First-principles data

Crystal  Symmetry  Method  Result
GdRhPtSi  Cmcm  r²SCAN  unit cell volume 291.4 Å³; number of formula units Z 4
Ac₂O₂BrCl  P4mm  MACE-MPA-0 (machine-learned potential)  unit cell volume 136.2 Å³; number of formula units Z 1
Sc₃PtZn₂  P3̄m1  r²SCAN  unit cell volume 108.4 Å³; number of formula units Z 1; volume per atom 18.06 Å³
In₃AlSe₅S  Pm  r2SCAN+rVV10  unit cell volume 258.3 Å³; number of atoms in the cell 10; volume per atom 25.83 Å³
TiNb₂CN₂  I4/mmm  HISS  unit cell volume 124.2 Å³; number of formula units Z 2
SrZnI₄  I222  r2SCAN+rVV10  unit cell volume 465.6 Å³; number of atoms in the cell 12; volume per atom 38.80 Å³
W2Mo2Si7Ge  I4mm  GGA-PBEsol  unit cell volume 324.2 Å³; number of formula units Z 2
CsIBr₆  P1̄  GGA-PBEsol  unit cell volume 312.1 Å³; number of formula units Z 1
VTiSi₂  Cmmm  GGA-PBEsol  unit cell volume (Z = 2) 107.7 Å³
MgHgBr₂  P3̄m1  r2SCAN+rVV10  unit cell volume (4 atoms) 115.8 Å³; volume per atom 28.96 Å³
CsHgBrCl₂  I4/mcm  r2SCAN+rVV10  unit cell volume 637.0 Å³; number of atoms in the cell 20
Sr₃Al₂O₆ (tristrontium aluminate)  I4/mmm  GGA-PBEsol  unit cell volume 280.6 Å³; number of atoms in the cell 22
V₂IrC  P6₃/mmc  r²SCAN  unit cell volume (Z = 2) 91.04 Å³
Zr₄SO₃H₄Br₄  R3m  SevenNet-l3i5+D3(BJ) (machine-learned potential)  unit cell volume (hexagonal axes, 48 atoms) 796.9 Å³
Sc₄CBi₂N  P3̄m1  r²SCAN  unit cell volume (8 atoms) 146.2 Å³
GeBiSbSe₄  I4̄m2  GGA-PBEsol  unit cell volume (14 atoms) 368.3 Å³
Hf₃SiO  Cmcm  GGA-PBEsol  unit cell volume (Z = 4) 308.9 Å³
Mn₂IrO₄  P2/m  r²SCAN  unit cell volume (7 atoms) 77.93 Å³
CdBe₄S₂Se₃  Imm2  DFT-LDA  unit cell volume (Z = 2) 344.2 Å³
LiGaSi  P6₃/mmc  r²SCAN  unit cell volume 112.5 Å³; number of formula units Z 2
rutile MnF2  P42/mnm  SevenNet-l3i5 (machine-learned potential)  unit cell volume 82.75 Å³; number of formula units Z 2; volume per atom 13.79 Å³
Sb₄Te₃SeBr₄  P3m1  HSE06+D3  unit cell volume (Z = 1) 392.0 Å³
MgY2C2  P-6m2  PET-OMat-S (machine-learned potential)  unit cell volume 92.32 Å³; number of formula units Z 1
PdSi₄  Ccce  PET-OMAD-S (machine-learned potential)  unit cell volume (Z = 4) 300.8 Å³